Compound & Space group & Method & Result \\
\hline
Ti$_{8}$O$_{13}$ & No. 148 & r2SCAN+U & shear modulus 66.6 GPa; Young's modulus 176 GPa; Poisson ratio 0.32; density 3.88 g/cm³; hydrostatic bulk modulus 162 GPa; universal anisotropy index 0.32 \\
Y4AgZnAl2 & R-3m & r2SCAN & mean Bader basin volume (Y) 17.6 Å³; mean Bader basin volume (Ag) 28.9 Å³; mean Bader basin volume (Zn) 26.3 Å³; mean Bader basin volume (Al) 31.7 Å³ \\
MnPd$_{6}$Au$_{12}$ & No. 148 & r2SCAN & nearest neighbours (Mn–Pd) 2.67 Å; nearest neighbours (Au–Au) 2.78 Å; nearest neighbours (Mn–Au) 2.78 Å \\
Mo$_{2}$Ru$_{5}$AlB$_{2}$ & No. 127 & r2SCAN & states at the Fermi level 0.24 per eV per atom \\